DFT results

formula & space group & system & functional & remark & result \\
\hline
baddeleyite (zirconium oxide) & - & Vac_{Zr} & r²SCAN & the host may rearrange around v_Zr(0); the host may rearrange around v_Zr(-1); v_Zr can rearrange into a lower defect & (0/-1) acceptor level above the valence band 1.13 eV \\
SrSn₂Cl₆·5H₂O & C2/c, monoclinic & Vac_{O} & DD-RSH-CAM & further charges may be stable & (+2/0) transition level above the valence band 2.06 eV; (+2/0) transition level below the conduction band 4.09 eV \\
4H-carborundum & - & Cl_{C}–Vac_{C} & HSE & - & (+3/+2) triple donor level above the valence band 1.00 eV; (+3/+2) triple donor level below the conduction band 2.14 eV \\
t-hafnium dioxide & - & Ni_{Hf} & r2SCAN with HSE06 band edges & further charges may be stable & (+2/-1) transition level above the valence band 1.49 eV; (+2/-1) transition level below the conduction band 4.88 eV \\
InAl₂Sb₃ & Cc, monoclinic & Sbᵢ & r2SCAN+rVV10 with HSE06 band edges & further charges may be stable & (+3/+2) triple donor level above the valence band 0.23 eV; (+3/+2) triple donor level below the conduction band 1.39 eV; (+2/+1) double donor level above the valence band 0.30 eV; (+2/+1) double donor level below the conduction band 1.32 eV; (+1/0) donor level above the valence band 0.31 eV; (+1/0) donor level below the conduction band 1.30 eV \\
quartz (silicon dioxide) & P3₂21, trigonal & Al_{Si}–Kᵢ & r²SCAN & the host may rearrange around Al_Si–K_i(-2); some electrons of Al_Si–K_i(-2) may be the host's own & (0/-2) transition level above the valence band 6.34 eV \\
InGaZnO₄ (indium gallium zinc oxide) & P2/m, monoclinic & Sn_{Ga}–Vac_{O}, an ordered alloy & HSE & - & (+3/+1) transition level above the valence band 1.10 eV; (+3/+1) transition level below the conduction band 1.88 eV \\
Mg₂Pt₃O₈ & C2/m, monoclinic & Pt_{Mg} & r2SCAN with HSE06 band edges & - & (+2/+1) double donor level above the valence band 0.19 eV; (+2/+1) double donor level below the conduction band 2.85 eV; (+1/0) donor level above the valence band 1.30 eV; (+1/0) donor level below the conduction band 1.74 eV; (0/-2) transition level above the valence band 2.37 eV; (0/-2) transition level below the conduction band 0.67 eV \\